Calculated properties

InGaZnO<sub>4</sub> in P2/m, #10, complex of a Si dopant on a Ga site and an In monovacancy, an ordered alloy | HSE06 hybrid DFT (remark: Si_Ga–v_In(+2) can rearrange into a lower defect; the host may rearrange around Si_Ga–v_In(+2); a lower state of Si_Ga–v_In(+2) may be missing; Si_Ga–v_In can rearrange into a lower defect; the host may rearrange around v_In(0)) | E<sub>b</sub> for Si<sub>Ga</sub><sup>+1</sup> + V<sub>In</sub><sup>0</sup> + h⁺ ⇌ (Si<sub>Ga</sub>–V<sub>In</sub>)<sup>+2</sup> (energy released on pairing) 0.82 eV
monoclinic HfO<sub>2</sub>, complex of a Ba dopant on a Hf site and a Ta dopant on a Hf site | HSE06 hybrid DFT (remark: the host may rearrange around Ba_Hf(0)) | E<sub>b</sub> for neutral pair from neutral constituents (energy released on pairing) 3.40 eV
quartz (SiO<sub>2</sub>) in P3<sub>2</sub>21, #154, complex of a S dopant on an O site and an interstitial Na atom | HSE06 hybrid DFT (remark: S_O–Na_i(+3) may not be converged; the host may rearrange around S_O–Na_i(+3); S_O(+2) may not be converged; the host may rearrange around S_O(+2)) | E<sub>b</sub> for S<sub>O</sub><sup>+2</sup> + Na<sub>i</sub><sup>+1</sup> ⇌ (S<sub>O</sub>–Na<sub>i</sub>)<sup>+3</sup> (energy released on pairing) -1.75 eV
hexagonal La2O3 in P-3m1, Hf on La's site next to N on O's site | HSE06 hybrid DFT | E<sub>b</sub> for Hf<sub>La</sub><sup>+1</sup> + N<sub>O</sub><sup>-1</sup> ⇌ (Hf<sub>La</sub>–N<sub>O</sub>)<sup>0</sup> (energy released on pairing) 0.41 eV
beta-Ga<sub>2</sub>O<sub>3</sub> in C2/m, #12, complex of a Mg dopant on a Ga site and a S dopant on an O site | HSE06 hybrid DFT | E<sub>b</sub> for Mg<sub>Ga</sub><sup>-1</sup> + S<sub>O</sub><sup>+2</sup> ⇌ (Mg<sub>Ga</sub>–S<sub>O</sub>)<sup>+1</sup> (energy released on pairing) 0.88 eV | E<sub>b</sub> for Mg<sub>Ga</sub><sup>-1</sup> + S<sub>O</sub><sup>0</sup> ⇌ (Mg<sub>Ga</sub>–S<sub>O</sub>)<sup>-1</sup> (energy released on pairing) -0.09 eV
ordered Hf<sub>0.5</sub>Zr<sub>0.5</sub>O<sub>2</sub> in Pc, #7, complex of a W dopant on a Hf site and an interstitial H atom, an ordered alloy | HSE06 hybrid DFT (remark: some electrons of W_Hf–H_i(-5) may be the host's own; W_Hf–H_i(-5) may not be converged; the host may rearrange around W_Hf–H_i(-5); some electrons of W_Hf(-4) may be the host's own) | E<sub>b</sub> for W<sub>Hf</sub><sup>-4</sup> + H<sub>i</sub><sup>-1</sup> ⇌ (W<sub>Hf</sub>–H<sub>i</sub>)<sup>-5</sup> (energy released on pairing) 0.25 eV
monoclinic ZrO<sub>2</sub> in P2<sub>1</sub>/c, #14, oxygen–zirconium divacancy | HSE06 hybrid DFT (remark: the host may rearrange around v_O–v_Zr(0); the host may rearrange around v_Zr(-2); v_Zr can rearrange into a lower defect) | E<sub>b</sub> for V<sub>O</sub><sup>+2</sup> + V<sub>Zr</sub><sup>-2</sup> ⇌ (V<sub>O</sub>–V<sub>Zr</sub>)<sup>0</sup> (energy released on pairing) 2.36 eV
zinc-blende ZnSe, complex of a Cl dopant on a Se site and a Cl dopant on a Se site | HSE06 hybrid DFT (remark: the host may rearrange around Cl_Se–Cl_Se(0)) | E<sub>b</sub> for Cl<sub>Se</sub><sup>+1</sup> + Cl<sub>Se</sub><sup>+1</sup> + 2 e⁻ ⇌ (Cl<sub>Se</sub>–Cl<sub>Se</sub>)<sup>0</sup> (energy released on pairing) 0.38 eV
Si<sub>2</sub>N<sub>2</sub>O in Cmc2<sub>1</sub>, #36, complex of a C dopant on a N site and a N monovacancy | HSE06 hybrid DFT (remark: C_N–v_N can rearrange into a lower defect; v_N(+3) can rearrange into a lower defect; v_N can rearrange into a lower defect) | E<sub>b</sub> for C<sub>N</sub><sup>0</sup> + V<sub>N</sub><sup>+3</sup> ⇌ (C<sub>N</sub>–V<sub>N</sub>)<sup>+3</sup> (energy released on pairing) 0.24 eV
C in Fd-3m, P on C's site next to interstitial C | HSE06 hybrid DFT (remark: P_C–C_i(+1) is lower with its parts further apart) | E<sub>b</sub> for P<sub>C</sub><sup>+1</sup> + C<sub>i</sub><sup>0</sup> ⇌ (P<sub>C</sub>–C<sub>i</sub>)<sup>+1</sup> (energy released on pairing) 1.02 eV
beta-Si<sub>3</sub>N<sub>4</sub>, complex of an Al dopant on a Si site and a Ge dopant on a Si site | HSE06 hybrid DFT (remark: Al_Si–Ge_Si(-3) has rearranged away from the named sites; some electrons of Al_Si–Ge_Si(-3) may be the host's own) | E<sub>b</sub> for E<sub>F</sub> at the CBM (energy released on pairing) -0.67 eV
wurtzite GaN in P6<sub>3</sub>mc, #186, complex of an interstitial F atom and an interstitial F atom | HSE06 hybrid DFT (remark: F_i can rearrange into a lower defect) | E<sub>b</sub> for F<sub>i</sub><sup>-1</sup> + F<sub>i</sub><sup>0</sup> ⇌ (F<sub>i</sub>–F<sub>i</sub>)<sup>-1</sup> (energy released on pairing) 1.48 eV | E<sub>b</sub> for F<sub>i</sub><sup>-1</sup> + F<sub>i</sub><sup>-1</sup> ⇌ (F<sub>i</sub>–F<sub>i</sub>)<sup>-2</sup> (energy released on pairing) 0.01 eV
wurtzite AlN in P6<sub>3</sub>mc, #186, complex of a Li dopant on an Al site and an interstitial H atom | PBE0 | E<sub>b</sub> for Li<sub>Al</sub><sup>0</sup> + H<sub>i</sub><sup>+1</sup> ⇌ (Li<sub>Al</sub>–H<sub>i</sub>)<sup>+1</sup> (energy released on pairing) 1.43 eV | E<sub>b</sub> for Li<sub>Al</sub><sup>-1</sup> + H<sub>i</sub><sup>+1</sup> ⇌ (Li<sub>Al</sub>–H<sub>i</sub>)<sup>0</sup> (energy released on pairing) 2.01 eV | E<sub>b</sub> for Li<sub>Al</sub><sup>-2</sup> + H<sub>i</sub><sup>+1</sup> ⇌ (Li<sub>Al</sub>–H<sub>i</sub>)<sup>-1</sup> (energy released on pairing) 2.74 eV | E<sub>b</sub> for Li<sub>Al</sub><sup>-2</sup> + H<sub>i</sub><sup>-1</sup> ⇌ (Li<sub>Al</sub>–H<sub>i</sub>)<sup>-3</sup> (energy released on pairing) -0.86 eV
zircon (ZrSiO<sub>4</sub>), complex of a N dopant on an O site and an Y dopant on a Zr site | PBE0 (remark: N_O–Y_Zr(+4) may not be converged; the host may rearrange around N_O–Y_Zr(+4); N_O(+5) can rearrange into a lower defect; N_O(+5) may not be converged; the host may rearrange around N_O(+5)) | E<sub>b</sub> for N<sub>O</sub><sup>+5</sup> + Y<sub>Zr</sub><sup>-1</sup> ⇌ (N<sub>O</sub>–Y<sub>Zr</sub>)<sup>+4</sup> (energy released on pairing) 1.90 eV
4H-SiC in P6<sub>3</sub>mc, #186, complex of a Mg dopant on a Si site and a C monovacancy | HSE06 hybrid DFT | E<sub>b</sub> for Mg<sub>Si</sub><sup>-1</sup> + V<sub>C</sub><sup>+2</sup> ⇌ (Mg<sub>Si</sub>–V<sub>C</sub>)<sup>+1</sup> (energy released on pairing) 2.54 eV | E<sub>b</sub> for Mg<sub>Si</sub><sup>-2</sup> + V<sub>C</sub><sup>+2</sup> ⇌ (Mg<sub>Si</sub>–V<sub>C</sub>)<sup>0</sup> (energy released on pairing) 3.36 eV | E<sub>b</sub> for Mg<sub>Si</sub><sup>-2</sup> + V<sub>C</sub><sup>+1</sup> ⇌ (Mg<sub>Si</sub>–V<sub>C</sub>)<sup>-1</sup> (energy released on pairing) 2.77 eV | E<sub>b</sub> for Mg<sub>Si</sub><sup>-2</sup> + V<sub>C</sub><sup>0</sup> ⇌ (Mg<sub>Si</sub>–V<sub>C</sub>)<sup>-2</sup> (energy released on pairing) 1.66 eV
zinc-blende BAs, complex of antisite As on the B sublattice and a C dopant on an As site | r2SCAN meta-GGA (remark: As_B–C_As can rearrange into a lower defect) | E<sub>b</sub> for As<sub>B</sub><sup>0</sup> + C<sub>As</sub><sup>-1</sup> ⇌ (As<sub>B</sub>–C<sub>As</sub>)<sup>-1</sup> (energy released on pairing) 1.26 eV